compound & space group & case & method & remark & result \\
\hline
Zn2V3O8 & C2/m & - & r2SCAN+U & - & isochoric heat capacity (50 K) 31 J/(mol K); isochoric heat capacity (100 K) 91 J/(mol K); isochoric heat capacity (200 K) 190 J/(mol K); isochoric heat capacity (298 K) 244 J/(mol K); isochoric heat capacity (600 K) 299 J/(mol K); isochoric heat capacity (1000 K) 315 J/(mol K) \\
Co6Al & R-3 & - & PBEsol+DMFT & - & electronic heat capacity coefficient γ 233.66 mJ/(mol K²) \\
YCrAs3 & Pmc21 & - & DFT-r2SCAN & - & energy above hull 124 meV/atom; cohesive energy 4.01 eV/atom; states at Fermi level 0.40 per eV per atom; unenhanced Sommerfeld coefficient 4.70 mJ/(mol K²); density 6.27 g/cm³ \\
CoAgCu5 & R3m & - & PBEsol+DMFT & - & electronic heat capacity coefficient γ 42.245 mJ/(mol K²) \\
GeP3 & R-3m & - & r2SCAN+rVV10 & - & energy above hull 16 meV/atom; cohesive energy 3.67 eV/atom; states at Fermi level 0.20 per eV per atom; unenhanced Sommerfeld coefficient 1.88 mJ/(mol K²); density 3.86 g/cm³ \\
amorphous C:H (78 at.% C and 22 at.% H, mass density 2.661 g cm⁻³) & - & - & r2SCAN+rVV10 & a learned potential made the glass; the glass is under strong stress & vibrational entropy at 300 K 0.438 k_B per atom; zero-point energy 207 meV/atom \\
Ba6Bi2IBr3 & C2/m & - & r2SCAN+rVV10 & - & energy above hull 46 meV/atom; cohesive energy 3.75 eV/atom; states at Fermi level 0.40 per eV per atom; unenhanced Sommerfeld coefficient 11.4 mJ/(mol K²); density 5.50 g/cm³; formation energy with spin-orbit coupling -1.708 eV/atom \\
Bi2Cu2Se5 & R-3m & - & PET-MAD, harmonic, at constant volume, on a structure that the potential relaxed and DFT didn't & - & harmonic heat capacity at 298 K by a learned potential 217.8 J/(mol K) \\
Y3Pd3Zn & Cmcm & - & DFT-r2SCAN & - & energy above hull 43 meV/atom; cohesive energy 4.55 eV/atom; states at Fermi level 0.66 per eV per atom; unenhanced Sommerfeld coefficient 10.85 mJ/(mol K²); density 7.23 g/cm³ \\
ZrNbN & P4/nmm & - & r2SCAN, quasi-harmonic to first order, at constant pressure, with the electrons' part, if any & - & heat capacity at constant pressure at 300 K by r2SCAN 64.5 J/(mol K) \\
Sr3SSe2 & P-3m1 & - & PET-OMAD-S (machine-learned potential) & - & entropy at 298.15 K 233.34 J/(mol K) \\
Tb2Te4O11 & C2/c & - & DFT-r2SCAN & - & isochoric heat capacity (50 K) 73 J/(mol K); isochoric heat capacity (100 K) 167 J/(mol K); isochoric heat capacity (200 K) 277 J/(mol K); isochoric heat capacity (298 K) 335 J/(mol K); isochoric heat capacity (600 K) 394 J/(mol K); isochoric heat capacity (1000 K) 413 J/(mol K) \\
Y4Nb2In3C3 & C2/c & - & DFT-r2SCAN & - & energy above hull 66 meV/atom; cohesive energy 5.54 eV/atom; states at Fermi level 0.39 per eV per atom; unenhanced Sommerfeld coefficient 10.9 mJ/(mol K²); density 6.43 g/cm³ \\
CuAl2-type iron digermanide (FeGe2) & - & +1% axial strain in the [100] direction & PBEsol+DMFT & - & electronic heat capacity coefficient γ 33.60 mJ/(mol K²) \\
ZrTiMoIr & F-43m & - & DFT-r2SCAN & - & energy above hull 59 meV/atom; cohesive energy 6.36 eV/atom; states at Fermi level 0.92 per eV per atom; unenhanced Sommerfeld coefficient 8.68 mJ/(mol K²); density 10.77 g/cm³; formation energy with spin-orbit coupling -0.578 eV/atom \\
Sc3Hf2Co2 & C2/m & - & DFT-r2SCAN & - & energy above hull 105 meV/atom; cohesive energy 5.03 eV/atom; states at Fermi level 0.79 per eV per atom; unenhanced Sommerfeld coefficient 13.02 mJ/(mol K²); density 7.53 g/cm³; formation energy with spin-orbit coupling -0.134 eV/atom \\
Ba2Sr3Al5Sn & P-6m2 & - & DFT-r2SCAN & - & energy above hull 35 meV/atom; cohesive energy 3.19 eV/atom; states at Fermi level 0.36 per eV per atom; unenhanced Sommerfeld coefficient 9.5 mJ/(mol K²); density 3.93 g/cm³; formation energy with spin-orbit coupling -0.405 eV/atom \\
Sc6Ni5Pt & Cmmm & - & DFT-r2SCAN & - & energy above hull 5 meV/atom; cohesive energy 5.04 eV/atom; states at Fermi level 0.64 per eV per atom; unenhanced Sommerfeld coefficient 18.0 mJ/(mol K²); density 6.57 g/cm³; formation energy with spin-orbit coupling -0.609 eV/atom \\
Rb2TlCdBr6 & P21/c & - & r2SCAN+rVV10 & - & energy above hull 49 meV/atom; cohesive energy 2.74 eV/atom; states at Fermi level 0.26 per eV per atom; unenhanced Sommerfeld coefficient 6.2 mJ/(mol K²); density 4.76 g/cm³; formation energy with spin-orbit coupling -1.299 eV/atom \\
Co2O(PO4) & C2/c & - & r2SCAN+U & - & isochoric heat capacity (50 K) 16.0 J/(mol K); isochoric heat capacity (100 K) 53.6 J/(mol K); isochoric heat capacity (200 K) 108.0 J/(mol K); isochoric heat capacity (298 K) 138.4 J/(mol K); isochoric heat capacity (600 K) 176.8 J/(mol K); isochoric heat capacity (1000 K) 190.4 J/(mol K) \\
Na3Ni(CO3)(PO4) & P21/m & - & r2SCAN+U & - & isochoric heat capacity (50 K) 38 J/(mol K); isochoric heat capacity (100 K) 109 J/(mol K); isochoric heat capacity (200 K) 186 J/(mol K); isochoric heat capacity (298 K) 225 J/(mol K); isochoric heat capacity (600 K) 282 J/(mol K); isochoric heat capacity (1000 K) 307 J/(mol K) \\
BaMgS2 & Pmmn & - & r2SCAN+rVV10 & - & isochoric heat capacity (50 K) 26.8 J/(mol K); isochoric heat capacity (100 K) 57.6 J/(mol K); isochoric heat capacity (200 K) 84.0 J/(mol K); isochoric heat capacity (298 K) 92.0 J/(mol K); isochoric heat capacity (600 K) 97.6 J/(mol K); isochoric heat capacity (1000 K) 99.2 J/(mol K) \\
Bi2CuHfS5 & Cmc21 & - & r2SCAN+rVV10 & - & energy above hull 73 meV/atom; cohesive energy 4.26 eV/atom; states at Fermi level 0.20 per eV per atom; unenhanced Sommerfeld coefficient 4.14 mJ/(mol K²); density 7.04 g/cm³; formation energy with spin-orbit coupling -0.757 eV/atom \\
GaNbO4 & Pnc2 & - & DFT-r2SCAN & - & isochoric heat capacity (50 K) 12.0 J/(mol K); isochoric heat capacity (100 K) 39.6 J/(mol K); isochoric heat capacity (200 K) 85.8 J/(mol K); isochoric heat capacity (298 K) 111.0 J/(mol K); isochoric heat capacity (600 K) 137.4 J/(mol K); isochoric heat capacity (1000 K) 145.2 J/(mol K) \\
chalcopyrite CuBSe2 & - & - & DFT-r2SCAN & - & volume at 300 K 17.10 Å³/atom; density at 300 K 5.64 g/cm³; static bulk modulus 98 GPa; bulk modulus at 0 K 95 GPa; bulk modulus at 300 K 93 GPa; heat capacity at constant pressure at 300 K 86.4 J/(mol K) \\
YNi2Al3 & P6/mmm & - & DFT-r2SCAN & - & energy above hull 0.0 meV/atom; cohesive energy 4.72 eV/atom; states at Fermi level 0.36 per eV per atom; unenhanced Sommerfeld coefficient 5.10 mJ/(mol K²); density 5.07 g/cm³ \\
Pd4AgZn3 & Pmmm & - & DFT-r2SCAN & - & energy above hull 29 meV/atom; cohesive energy 3.43 eV/atom; states at Fermi level 0.23 per eV per atom; unenhanced Sommerfeld coefficient 4.32 mJ/(mol K²); density 10.44 g/cm³ \\
BaCu3O4 & Cmmm & +1.5% uniaxial strain along [001] & PBEsol+DMFT & - & electronic heat capacity coefficient γ 24.424 mJ/(mol K²) \\
Na4CdOF4 & P4/mmm & temperature: 300 & PET-OMAD, anharmonic (SCPH), at 300 K, on a structure that the potential relaxed and DFT didn't & - & volume at 300 K by SCPH in a learned potential 12.96 Å³ per atom; vibrational entropy at 300 K by SCPH in a learned potential 265 J/(mol K) \\
BaLaZrN3 & P21/m & - & DFT-r2SCAN & - & isochoric heat capacity (50 K) 32.4 J/(mol K); isochoric heat capacity (100 K) 69.6 J/(mol K); isochoric heat capacity (200 K) 110.4 J/(mol K); isochoric heat capacity (298 K) 127.8 J/(mol K); isochoric heat capacity (600 K) 143.4 J/(mol K); isochoric heat capacity (1000 K) 147.0 J/(mol K) \\
CeNiGa & P-62m & - & r2SCAN, harmonic, at constant volume & - & harmonic heat capacity at 298 K by r2SCAN 72.0 J/(mol K) \\
YPd4Sn & Pbam & - & DFT-r2SCAN & - & energy above hull 50 meV/atom; cohesive energy 4.68 eV/atom; states at Fermi level 0.47 per eV per atom; unenhanced Sommerfeld coefficient 6.72 mJ/(mol K²); density 9.50 g/cm³; formation energy with spin-orbit coupling -0.717 eV/atom \\